Calculated properties

We ran r2SCAN+rVV10 on TaNbN2Cl2 (Pmmn) and found that its total magnetic moment per formula unit is 0.00 μB. When Tl2NiNp3O12 (C2/m) is calculated with DFT-r2SCAN, the magnetic moment is 3.00 μB/formula unit. When LaMnAl (Imma) is calculated with DFT-PBEsol, the total magnetic moment per formula unit is 0.00 μB. We ran r2SCANh on Mn2Ti3SnO12 (Cmm2) and found that its magnetic moment is 0.00 μB/formula unit. We ran DFT-r2SCAN on NiTaVO6 (C2/m) and found that its net moment is 0.00 μB/formula unit. We ran DFT-r2SCAN on Y3Pa3Ge2Si9 (Pmma) and found that its magnetic moment is 0.00 μB/formula unit. When PtMnS4 (P2/m) is calculated with DFT-PBEsol (remark: not the ground state), the net moment per formula unit is 2.94 μB. When Sc2CF2 (P6_3mc) is calculated with r2SCAN+rVV10, the magnetic moment is 0.00 μB per formula unit. We ran r2SCAN+rVV10 on SrIrP (P-6m2) and found that its magnetic moment is 0.00 μB/formula unit. We ran HSE12 on MnGe3Te4 (R-3m) (remark: another spin order may be lower) and found that its net moment is 5.00 μB/formula unit. When Ba2FeTaO6 (P4/mmm) is calculated with DFT-PBEsol (remark: not the ground state), the net moment is 3.92 μB/formula unit. We ran DFT-HSE06 on Na4NiO4 (C2/m) (remark: another spin order may be lower) and found that its total spin moment is 2.00 μB per formula unit.